DFT results

chromium vanadium zirconium nitride (CrVZrN3) (#156) by LDA -> C13 213.3 GPa, C33 441.9 GPa, C44 198.2 GPa, largest on-site spin moment 1.733 Bohr magnetons, magnetocrystalline anisotropy energy (MAE, easy axis positive) -0.006 meV atom⁻¹, magneto-crystalline anisotropy energy (MAE) per volume (positive values favour an easy axis) -0.097 MJ/m³
CsCoS2 (R3m) by r²SCAN -> C13 29.70 GPa, C33 130.3 GPa, C44 32.11 GPa, ν (Hill average) 0.244, polycrystalline P-wave velocity 4.946 km s⁻¹, transverse wave speed c_T in a polycrystalline solid 2.878 km s⁻¹
potassium magnesium silver telluride (KMgAgTe2) (#119) by GGA-PBEsol -> C13 12.28 GPa, C33 41.34 GPa, C44 4.29 GPa, ν (Hill average) 0.339, polycrystalline P-wave velocity 2.734 km s⁻¹, transverse wave speed c_T in a polycrystalline solid 1.349 km s⁻¹
HfAg (P4/nmm) by GGA-PBEsol -> C13 112.0 GPa, C33 169.1 GPa, C44 85.50 GPa, ν (Hill average) 0.309, polycrystalline P-wave velocity 4.079 km s⁻¹, transverse wave speed c_T in a polycrystalline solid 2.145 km s⁻¹